DFT results

Task: estimate the r2SCAN result for MgCu2SiTe3Se (space group Cm).
Answer: average Te-site bond length (4 nearest neighbors) 2.623 Å